First-principles data

DFT (r2SCAN) run on D022 TaAl3 in I4/mmm, (101) surface, ending in half a plane of Al over Al and Ta finished: surface energy = 2.04 J/m²
r²SCAN with HSE06 band edges run on Cu2CdGeSe2S2 in Fmm2, Sb on Ge's site, in the growth that favours it most finished: formation energy with Fermi level at valence band top (charge +1) = 0.58 eV, formation energy with Fermi level at valence band top (charge 0) = 1.40 eV, formation energy with Fermi level at valence band top (charge -1) = 2.58 eV
r²SCAN+rVV10 run on cubic Sb3TeSe3 in I-43m, #217 finished: bulk modulus = 32 GPa
DFT (r2SCAN) run on La2NiGeO6 in R-3, (11-20) surface finished: surface energy = 1.20 J/m²
r²SCAN+rVV10 run on a-Al0.29Ta0.27Hf0.25Si0.19Ox (remark: a learned potential made the glass) finished: density = 6.02 g/cm³
r²SCAN+D4 run on Al3InS6 in Cm finished: lowest optical phonon at the zone centre (negative if imaginary) = 57.27 cm⁻¹, mean electronic relative permittivity = 4.175, long-wavelength refractive index (mean over directions) = 2.043
r²SCAN with HSE06 band edges run on wolframite-type InVO4 in P2/c, interstitial In (remark: further charges may be stable) finished: transition level above valence band (+3/+2) = 2.08 eV, transition level below conduction band (+3/+2) = 0.95 eV
SevenNet-l3i5 (machine-learned potential) run on orthorhombic BaHg2 in Imma, #74 (remark: without LO-TO splitting) finished: highest zone-center phonon = 88 cm⁻¹
r²SCAN+rVV10 with HSE06 band edges run on Pm-3m LuMg(110) on P63mc GaN(11-20) (remark: this method failed a lab check: a barrier's change between two metals on one substrate) finished: electron barrier = 0.99 eV, hole barrier = 2.21 eV
DFT (r2SCAN) run on monoclinic Zr5CN4 in C2/m, #12, dilute Cu dopant finished: heat of solution of Cu = 1.88 eV, heat of solution of Cu at saturation = 1.88 eV, change of volume by one atom of Cu = -0.9 Å³, excess of the heat at saturation over that from the element = 0.00 eV
HSE06+D3 run on tetragonal CuAlTe2 in I-42d, #122 finished: volume = 26.3 Å³ per atom
the study of a defect in DD-RSH-CAM (with r²SCAN's lattice and size correction) run on wurtzite ZnO in P63mc, interstitial Br finished: defect's donor level by DD-RSH-CAM, below the conduction-band bottom = 1.42 eV, defect's acceptor level by DD-RSH-CAM, above the valence-band top = 3.38 eV, defect's deepest level by DD-RSH-CAM, from the nearer band edge = 1.42 eV
r²SCAN+D3(BJ) run on Te2As2S, 2D sheet, two layers, parallel, Te over Te finished: theoretical band gap = 0.96 eV
r²SCAN with spin–orbit coupling run on trigonal BaPdIrO6 in P312, #149 finished: orbital moments (spins along [1 −1 0], Pd) = 0.008 μB
hybrid DFT (HSE06) run on triclinic Ga(SO4)F in P-1, #2, (100) surface, terminated by half a layer of O, with S, half a layer of O and O beneath, from the bulk band edges finished: surface electron affinity = 4.93 eV
DFT (r2SCAN) run on orthorhombic LaMgRh in Pnma, #62, (001) surface, La-terminated, with Rh beneath finished: work function = 2.73 eV
hybrid DFT (HSE06) run on tetragonal AuGaSe2 in P4_2/m, #84 finished: theoretical band gap = 2.80 eV
r²SCAN+rVV10 run on Ba2SnAs2 in P4/mbm finished: states at Fermi level with spin-orbit coupling = 0.47 per eV per atom
DFT (r2SCAN) run on tetragonal ordered Ge0.5Si0.5S2 in I-4, #82, iron interstitial defect finished: binding energy of one added Fe atom = -1.58 eV, volume that one added Fe atom takes up = 6.0 Å³, change of the cell's net moment with one Fe atom added = 2 μB
DFT (r2SCAN) run on MnAlGe in Cm finished: elastic constant (C46) = -3.8 GPa
r²SCAN with spin–orbit coupling run on tetragonal Cu2MgGeSe4 in I-42m, #121 (remark: The undoped crystal's own electrons and holes change the coefficient by 10 μV/K or more up to 10¹⁸ per cm³ at 600 K and up to 10¹⁹ at 900 K, and the second set's often at heavier doping and lower temperature too. Those values, of which some even have their sign reversed, hang on the gap, and on giving electrons and holes the same relaxation time. r2SCAN usually makes a gap too narrow. HSE06 gives these bands a gap of 1.15 eV) finished: undoped Seebeck coefficient (a, 300 K) = -513 μV/K, undoped Seebeck coefficient (a, 600 K) = -236 μV/K, undoped Seebeck coefficient (a, 900 K) = -145 μV/K, undoped Seebeck coefficient (c, 300 K) = -590 μV/K, undoped Seebeck coefficient (c, 600 K) = -276 μV/K, undoped Seebeck coefficient (c, 900 K) = -163 μV/K
r²SCAN+rVV10 with HSE06 band edges run on film of Ag2BaGeS4(001) on MgTa2O6(100) finished: valence offset (film less substrate) = 2.57 eV, conduction offset (film less substrate) = -0.248 eV
DFT (r2SCAN) run on LiSrSmS3 in C2/m finished: hole mass (at 16° from [101]) = 0.70 m_e, hole mass (at 23° from [10−1]) = 2.4 m_e, hole mass (along b) = 4.8 m_e
DFT (r2SCAN) run on rhombohedral ScInCO in R-3m, #166 finished: density = 5.598 g/cm³, mean distance to the nearest neighbour = 2.219 Å, lattice constant a = 3.426 Å, lattice constant c = 32.87 Å, mean distance from the In site to its 4 nearest neighbours = 2.205 Å
r²SCAN+rVV10 with HSE06 band edges run on tetragonal Ba13Sn8Si6As22 in I-42m, #121, antimony at the tin position, in the growth that favours it most (remark: further charges may be stable) finished: formation energy with Fermi level in mid gap = 0.38 eV
hybrid DFT (HSE06) run on monoclinic TmNiO3 in P2_1/c, #14 (remark: 4f levels left out) finished: theoretical band gap = 1.22 eV
SOGGA run on orthorhombic ordered Sn0.2Ge0.8 in Imma, #74 (remark: doubtful: it includes the strain energy of another functional's geometry) finished: formation energy = 0.04 eV per atom
DD-RSH-CAM with spin-orbit coupling run on monoclinic Ba2MgO3 in C2/c, #15 finished: theoretical excess of the least direct gap over the band gap by DD-RSH-CAM = 0.00 eV
DFT (r2SCAN) run on GaMo3O6 in P-1 finished: density = 6.00 g/cm³, energy above competing phases = 148 meV/atom, cohesive energy = 5.48 eV/atom
DFT (r2SCAN) run on monoclinic ordered In0.5Ga0.5Bi in C2/m, #12, +2.4% biaxial strain in the (001) plane, other dimensions held finished: density of states within about 0.2 eV of the Fermi level = 0.348 states/eV per atom, energy relative to the unstrained cell = 9.673 meV/atom, mean in-plane stress, positive in tension = 2.155 GPa
hybrid DFT (HSE06) run on monoclinic ZrO2, defect pair of a hydrogen interstitial defect and yttrium at the zirconium position (remark: shallow levels aren't counted) finished: highest stable charge = 1 e, lowest stable charge = -2 e
MS0 run on tetragonal Ta4Rh5In in P4/mmm, #123, (101) surface, 8.5 Å film finished: density of states within about 0.2 eV of the Fermi level = 0.827 states/eV per atom